bismuth-IV by r²SCAN+rVV10 => interband ε2 (0.5 eV) 119, interband ε2 (0.75 eV) 99, interband ε2 (1 eV) 72, interband ε2 (1.25 eV) 52, interband ε2 (1.5 eV) 45, interband ε2 (2 eV) 29
EuAgSb in P6₃/mmc, No. 194 by r²SCAN+rVV10 => interband ε2 (3 eV) 13, interband ε2 (5 eV) 8.5
SrMg₃In₄ in P4/mmm, No. 123 by DFT (r2SCAN) => interband ε2 (0.5 eV) 111, interband ε2 (0.75 eV) 67, interband ε2 (1 eV) 53, interband ε2 (1.25 eV) 32, interband ε2 (1.5 eV) 21, interband ε2 (2 eV) 12
Ni2Sn2Sb in P21/m by DFT (r2SCAN) => interband ε2 (3 eV) 17, interband ε2 (5 eV) 8.1
GdPaMn₄Si₄ in P4/mmm, No. 123 by DFT (r2SCAN) => interband ε2 (3 eV) 12, interband ε2 (5 eV) 10
MgPd₆Ga₅ in Cmmm, No. 65 by DFT (r2SCAN) => interband ε2 (3 eV) 7.5, interband ε2 (5 eV) 7.5
LaMg12 in I4/mmm by DFT (r2SCAN) => interband ε2 (3 eV) 7.0, interband ε2 (5 eV) 1.2
TaNb₂In in Cmmm, No. 65 by DFT (r2SCAN) => interband ε2 (3 eV) 18, interband ε2 (5 eV) 16